formula, symmetry, theory, result
KZn(HPO₄)(H₂PO₄)·H₂O, P1̄, DFT (r2SCAN), P 3p orbital occupancy per atom 1.1; P 3p-band center vs. VBM (occupied states) -5.25 eV; O 2p orbital occupancy per atom 5.1; O 2p-band center vs. VBM (occupied states) -3.06 eV
La2FeC4, Ibam, DFT (r2SCAN), La 5d orbital occupancy per atom 1.8; barycentre of the filled part of the La 5d band referenced to the Fermi energy -3.20 eV; La 4f orbital occupancy per atom 0.2; barycentre of the filled part of the La 4f band referenced to the Fermi energy -2.17 eV; Fe 3d orbital occupancy per atom 6.6; barycentre of the filled part of the Fe 3d band referenced to the Fermi energy -2.50 eV
ordered RaSe₀.₈S₀.₂, Immm, r²SCAN+rVV10, Se 4p orbital occupancy per atom 5.5; Se 4p-band center vs. VBM (occupied states) -0.67 eV; S 3p orbital occupancy per atom 5.5; S 3p-band center vs. VBM (occupied states) -0.78 eV
NaYbCl4, P2/c, r²SCAN+rVV10, Yb 5d orbital occupancy per atom 1.8; Yb 4f orbital occupancy per atom 13.1; Yb 4f-band center vs. VBM (occupied states) -1.51 eV; Cl 3p orbital occupancy per atom 5.5; Cl 3p-band center vs. VBM (occupied states) -1.29 eV
GeTa2O6, Cc, DFT (r2SCAN), O 2p orbital occupancy per atom 4.9; O 2p-band center vs. VBM (occupied states) -3.68 eV
scandium magnesium germanide Sc₄MgGe₄, Pnma, DFT (r2SCAN), Sc 3d orbital occupancy per atom 1.9; barycentre of the filled part of the Sc 3d band referenced to the Fermi energy -2.03 eV; Ge 4s orbital occupancy per atom 1.4; barycentre of the filled part of the Ge 4s band referenced to the Fermi energy -8.99 eV; Ge 4p orbital occupancy per atom 3.4; barycentre of the filled part of the Ge 4p band referenced to the Fermi energy -2.88 eV
Ho-Fe-Ga compound HoFe₆Ga₆, Immm, DFT (r2SCAN), Ho 5d orbital occupancy per atom 2.5; barycentre of the filled part of the Ho 5d band referenced to the Fermi energy -2.83 eV; Fe 3d orbital occupancy per atom 6.8; barycentre of the filled part of the Fe 3d band referenced to the Fermi energy -2.47 eV; Ga 4s orbital occupancy per atom 1.2; barycentre of the filled part of the Ga 4s band referenced to the Fermi energy -6.66 eV
tin molybdenum fluoride SnMoF₅, C2/c, r²SCAN+U, F 2p orbital occupancy per atom 5.6; F 2p-band center vs. VBM (occupied states) -4.56 eV
La-Y-Ag compound LaY₄Ag₅, P4/mmm, DFT (r2SCAN), La 5d orbital occupancy per atom 2.3; barycentre of the filled part of the La 5d band referenced to the Fermi energy -1.60 eV; La 4f orbital occupancy per atom 0.1; barycentre of the filled part of the La 4f band referenced to the Fermi energy -1.40 eV; Y 4d orbital occupancy per atom 2.1; barycentre of the filled part of the Y 4d band referenced to the Fermi energy -1.90 eV
La2Cu4AuGe3, P-4m2, DFT (r2SCAN), Au 5d orbital occupancy per atom 9.7; barycentre of the filled part of the Au 5d band referenced to the Fermi energy -5.09 eV; Ge 4s orbital occupancy per atom 1.5; barycentre of the filled part of the Ge 4s band referenced to the Fermi energy -8.73 eV; Ge 4p orbital occupancy per atom 3.2; barycentre of the filled part of the Ge 4p band referenced to the Fermi energy -2.84 eV
magnesium nickel iron oxide Mg₃₀NiFeO₃₂, P4/mmm, r²SCAN+U, Ni 3d orbital occupancy per atom 8.2; Ni 3d-band center vs. VBM (occupied states) -3.98 eV; Fe 3d orbital occupancy per atom 6.2; Fe 3d-band center vs. VBM (occupied states) -3.36 eV; O 2p orbital occupancy per atom 5.5; O 2p-band center vs. VBM (occupied states) -3.81 eV
Re6P13, R-3, DFT (r2SCAN), Re 5d orbital occupancy per atom 6.1; barycentre of the filled part of the Re 5d band referenced to the Fermi energy -3.03 eV; P 3p orbital occupancy per atom 3.4; barycentre of the filled part of the P 3p band referenced to the Fermi energy -4.10 eV
Tl6SI4, P4/mnc, r²SCAN+rVV10, Tl 6s orbital occupancy per atom 1.9; Tl 6s-band center vs. VBM (occupied states) -4.40 eV; Tl 6p orbital occupancy per atom 1.0; S 3p orbital occupancy per atom 4.6; S 3p-band center vs. VBM (occupied states) -1.60 eV; I 5p orbital occupancy per atom 5.2
C₁₄H₁₄Au₂Cl₂FeO₂, P1̄, r²SCAN+rVV10, C 2p orbital occupancy per atom 2.8; C 2p-band center vs. VBM (occupied states) -5.46 eV; O 2p orbital occupancy per atom 4.0; O 2p-band center vs. VBM (occupied states) -5.88 eV; Cl 3p orbital occupancy per atom 5.6; Cl 3p-band center vs. VBM (occupied states) -2.05 eV
Hf-Ti-Nb-Rh compound HfTiNbRh, P4mm, DFT (r2SCAN), Rh 4d orbital occupancy per atom 8.3; barycentre of the filled part of the Rh 4d band referenced to the Fermi energy -3.19 eV
strontium platinum germanide Sr₂Pt₈Ge, Amm2, DFT (r2SCAN), Pt 5d orbital occupancy per atom 9.1; barycentre of the filled part of the Pt 5d band referenced to the Fermi energy -3.02 eV; Ge 4s orbital occupancy per atom 1.4; barycentre of the filled part of the Ge 4s band referenced to the Fermi energy -9.50 eV; Ge 4p orbital occupancy per atom 2.9; barycentre of the filled part of the Ge 4p band referenced to the Fermi energy -4.02 eV
AcZrSbO6, P-31c, DFT (r2SCAN), Sb 5s orbital occupancy per atom 0.7; Sb 5s-band center vs. VBM (occupied states) -6.96 eV; Sb 5p orbital occupancy per atom 1.0; Sb 5p-band center vs. VBM (occupied states) -3.98 eV; O 2p orbital occupancy per atom 5.0; O 2p-band center vs. VBM (occupied states) -1.65 eV
YCmO₄, R3̄m, DFT (r2SCAN), O 2p orbital occupancy per atom 4.7; barycentre of the filled part of the O 2p band referenced to the Fermi energy -2.47 eV
barium aluminum ruthenium oxide BaAlRuO₆, P312, DFT (r2SCAN), Ba 5p orbital occupancy per atom 5.9; Ba 5p-band center vs. VBM (occupied states) -10.69 eV; Al 3p orbital occupancy per atom 0.6; Al 3p-band center vs. VBM (occupied states) -4.25 eV; Ru 4d orbital occupancy per atom 5.3; Ru 4d-band center vs. VBM (occupied states) -5.37 eV
La4PdGa3, Pmm2, DFT (r2SCAN), Ga 4s orbital occupancy per atom 1.1; barycentre of the filled part of the Ga 4s band referenced to the Fermi energy -5.96 eV; Ga 4p orbital occupancy per atom 2.2; barycentre of the filled part of the Ga 4p band referenced to the Fermi energy -1.49 eV
Rh-Ni-Ga compound Rh₂NiGa, P4/mmm, DFT (r2SCAN), Rh 4d orbital occupancy per atom 8.4; barycentre of the filled part of the Rh 4d band referenced to the Fermi energy -2.73 eV; Ni 3d orbital occupancy per atom 8.6; barycentre of the filled part of the Ni 3d band referenced to the Fermi energy -2.03 eV; Ga 4s orbital occupancy per atom 1.1; barycentre of the filled part of the Ga 4s band referenced to the Fermi energy -7.59 eV
SrNiPdGa2, I-4m2, DFT (r2SCAN), Ga 4p orbital occupancy per atom 2.4; barycentre of the filled part of the Ga 4p band referenced to the Fermi energy -2.52 eV
KSbO₂, C2/c, DFT (r2SCAN), O 2p orbital occupancy per atom 5.1; O 2p-band center vs. VBM (occupied states) -2.81 eV
Ba-Pd-Bi compound BaPdBi, P6₃/mmc, r²SCAN+rVV10, Bi 6p orbital occupancy per atom 4.1; barycentre of the filled part of the Bi 6p band referenced to the Fermi energy -1.84 eV
samarium bismuth nickel oxide SmBiNi₂O₆, R3, r²SCAN+U, Ni 3d orbital occupancy per atom 8.2; Ni 3d-band center vs. VBM (occupied states) -2.53 eV; O 2p orbital occupancy per atom 5.0; O 2p-band center vs. VBM (occupied states) -2.63 eV
K2Mn3Br8, C2/m, r²SCAN+U+rVV10, K 3p orbital occupancy per atom 6.0; K 3p-band center vs. VBM (occupied states) -12.42 eV; Mn 3d orbital occupancy per atom 5.2; Mn 3d-band center vs. VBM (occupied states) -3.18 eV; Br 4p orbital occupancy per atom 5.6; Br 4p-band center vs. VBM (occupied states) -1.91 eV
sodium strontium tantalum oxide NaSr₃TaO₆, R3̄c, DFT (r2SCAN), Ta 5d orbital occupancy per atom 2.4; Ta 5d-band center vs. VBM (occupied states) -3.02 eV; O 2p orbital occupancy per atom 5.2; O 2p-band center vs. VBM (occupied states) -1.48 eV
Ba-Rh-In compound BaRhIn, P2₁3, DFT (r2SCAN), In 5p orbital occupancy per atom 2.2; barycentre of the filled part of the In 5p band referenced to the Fermi energy -2.04 eV
Cs2RbKV2O7, C2/m, DFT (r2SCAN), Cs 5p orbital occupancy per atom 5.9; Cs 5p-band center vs. VBM (occupied states) -6.17 eV; Rb 4p orbital occupancy per atom 6.0; Rb 4p-band center vs. VBM (occupied states) -9.04 eV; K 3p orbital occupancy per atom 6.0; K 3p-band center vs. VBM (occupied states) -11.51 eV
La-Sc compound LaSc₇, Fm3̄m, DFT (r2SCAN), La 5d orbital occupancy per atom 3.2; barycentre of the filled part of the La 5d band referenced to the Fermi energy -1.11 eV; La 4f orbital occupancy per atom 0.1; barycentre of the filled part of the La 4f band referenced to the Fermi energy -0.40 eV; Sc 3d orbital occupancy per atom 1.8; barycentre of the filled part of the Sc 3d band referenced to the Fermi energy -0.80 eV
Mn₃OF₅, Cm, r²SCAN+U, Mn 3d orbital occupancy per atom 5.0; Mn 3d-band center vs. VBM (occupied states) -3.30 eV; O 2p orbital occupancy per atom 5.1; O 2p-band center vs. VBM (occupied states) -3.62 eV; F 2p orbital occupancy per atom 5.7; F 2p-band center vs. VBM (occupied states) -5.63 eV
Ba₂GaAsN, P2₁/m, r²SCAN+rVV10, As 4s orbital occupancy per atom 1.6; barycentre of the filled part of the As 4s band referenced to the Fermi energy -11.10 eV; As 4p orbital occupancy per atom 4.1; barycentre of the filled part of the As 4p band referenced to the Fermi energy -2.96 eV; N 2p orbital occupancy per atom 4.5; barycentre of the filled part of the N 2p band referenced to the Fermi energy -2.63 eV